Crystal; Space group; Functional; Bulk modulus B [GPa]
monoclinic Zr2NiAs; P2_1/m, #11; r²SCAN; 151